tetragonal Li1 Te1 Tl1 (No. 129); r2SCAN+rVV10; proportion of the positive part of the thermal expansion coefficient α at 300 K cancelled by phonons with Grüneisen parameter γ < 0, from the r2SCAN functional: 3 %
CaGeN2 (I-42d); DFT (r2SCAN); proportion of the positive part of the thermal expansion coefficient α at 300 K cancelled by phonons with Grüneisen parameter γ < 0, from the r2SCAN functional: 1 %; thermal expansion coefficient along the axis of lowest expansion at 300 K calculated with r2SCAN: -1.7 ppm/°C